Simulation summary

We ran the Bethe-Salpeter equation (on r²SCAN's bands) on SeO2 [P2_12_12_1] and found that its binding energy of the lowest singlet exciton by the Bethe-Salpeter equation is 1.105 eV, its height of the first bright exciton above the lowest singlet is 112 meV, its separation of the lowest singlet from the first that isn't dark is 112 meV, its total oscillator strength of the first bright exciton is 2.48 per nm³, its best-polarised oscillator strength of the first bright exciton is 7.4 per nm³ and its height of the lowest singlet exciton above the lowest triplet is 471.9 meV.